Calculated properties

Compound & Method & Shortest distance across the interface [Å] & Dipole-induced potential shift at the interface [eV] \\
\hline
orthorhombic ScAlO$_3$(110) with a face-centered cubic Pd(111) overlayer, lattice match 3 & r2SCAN+rVV10 & 2.01 & 0.433 \\